Simulation summary

Task: estimate the r2SCAN meta-GGA result for Co₄Pd₅ (I4/mmm).
Answer: wavenumber of the lowest-lying optical phonon at the Brillouin zone centre (negative if imaginary) 99.26 1/cm

Task: estimate the r2SCAN+rVV10 result for NiAl(110) on CaF2(111) (fluorite structure) (remark: this method failed a lab check: a work of adhesion's change between two substrates).
Answer: ideal work of separation (W_sep) 0.43 J/m^2, work of adhesion (capped at twice the metal surface energy) 0.43 J/m^2 and Young–Dupré contact angle 142 degrees